First-principles data

Sc0.5Zr0.5Ge2 (Cmcm), random alloy / r2SCAN / E_form -0.61 eV per atom
Li2SnGeSe2S2 (Cm) / WC (remark: doubtful: it includes the strain energy of another functional's geometry) / E_form -0.74 eV per atom
MgAg3Ga7 (P3m1) / r2SCAN / E_form 0.04 eV per atom
Mg2AsN3 (Cmc21) / PET-OMat-S (machine-learned potential) / E_form -0.53 eV per atom
RbB3O5 (P212121) / r2SCAN / E_form -2.58 eV per atom
Na2SO3 (P-3) / PBE+D3 / E_form -1.75 eV per atom [experiment: formation enthalpy = -1100.8 kJ/mol (298 K)]
K7P3 (P63/mmc), without spin polarization / r²SCAN+rVV10 / E_form -0.39 eV per atom
MgCrTiS4 (Imma) / r2SCAN / E_form -1.40 eV per atom
Fe2AlB2 MAB phase / rMS-RPBEl / E_form -0.39 eV per atom
CsNaLiP (R3m) / r2SCAN / E_form -0.49 eV per atom
Sc5Sn3S (P63/mcm) / r2SCAN / E_form -1.11 eV per atom
Ag2SbTe2 (Pm) / r²SCAN+rVV10 / E_form 0.04 eV per atom
C22H20B2F8N4 (P-1) / r²SCAN+rVV10 / E_form -0.61 eV per atom
K5GaSn2 (P21/m) / r2SCAN / E_form -0.26 eV per atom
Ta2CrRu5B2 (P4/mbm) / r2SCAN / E_form -0.47 eV per atom
LaWBO6 (P21) / HSE06 / E_form -2.75 eV per atom